* Ga4Al2As3P3 (P3m1): r2SCAN+D3(BJ) cell volume (Z = 1) 257.1 Å³
* tetragonal Mn4AlC (I422, tetragonal): SevenNet-l3i5 (machine-learned potential) volume of the conventional unit cell (12 atoms) 124.9 Å³
* tetragonal Ta7S2 (I4/mmm, tetragonal): r2SCAN+rVV10 unit cell volume (Z = 2) 311.2 Å³
* hcp cadmium metal: N12 volume of the unit cell (2 atoms) 43.11 Å³
* monoclinic ordered PbHf0.5Zr0.5O3 (Cm, monoclinic): r2SCAN unit cell volume 290.0 Å³, number of atoms in the cell 20, volume per atom 14.50 Å³
* orthorhombic FeCd11As24 (C222, orthorhombic): r2SCAN+rVV10 unit-cell volume (Z = 2) 1765 Å³, volume per atom 24.52 Å³
* trigonal Sc2H2FBr3 (P3m1, trigonal): rev-vdW-DF2 cell volume V 134.9 Å³, number of formula units Z 1
* orthorhombic Zn5S3SeTe (Imm2, orthorhombic): Stillinger-Weber (force field) volume of the unit cell 446.9 Å³, number of formula units Z 2, volume per atom 22.35 Å³